Computed values

- Zn3Al2SeS5 (R3, no. 146): DFT-r2SCAN E_form -1.07 eV per atom
- Na5Y4Si4O16F (I-4, no. 82), holes in the valence band: r2SCAN + spin-orbit coupling (remark: The holes are so heavy that they may hop rather than move in bands, which the calculation assumes) S (300 K, doping 1e+18 cm⁻³) 774 μV K⁻¹, S (300 K, doping 1e+19 cm⁻³) 576 μV K⁻¹, S (300 K, doping 1e+20 cm⁻³) 379 μV K⁻¹, S (300 K, doping 1e+21 cm⁻³) 192 μV K⁻¹